Computed values

| Formula | Symmetry | Case | Theory | Median velocity of phonons carrying heat along the best-conducting direction [km/s] | Median heat-carrier lifetime in the most thermally conductive direction [ps] |
|---|---|---|---|---|---|
| 1T-PtS2 | - | T/K = 300 | r²SCAN+rVV10 | 2.6 | 42 |
| CsGdHgSe3 | Cmcm | at 300 K | r²SCAN+rVV10 | 1.2 | 8.6 |